HISS gives C15 HfW2 a volume of the conventional unit cell (24 atoms) of 434.5 Å³ and a volume per atom of 18.10 Å³. GGA-PBE predicts that FeNiP4 (space group P2_1, no. 4) has a volume of the conventional unit cell of 160.3 Å³ and a number of formula units Z of 2.